Computed values

Q: What does HSE06 give for Ba2CaS3 [P-3m1]?
A: The calculated energy gap is 3.02 eV.

Q: What does r2SCAN give for GaHg2AgS4 [I-42m] (T = 300 K)?
A: The phonon frequency below which 50% of the heat is carried for a grain size of 100 nm is 37 1/cm and the phonon frequency below which 90% of the heat is carried for a grain size of 100 nm is 226 1/cm.